In2Co3Ge2 (C2/m, No. 12) / r2SCAN / maximum local spin magnetic moment μ_spin within a sphere 0.99 μ_B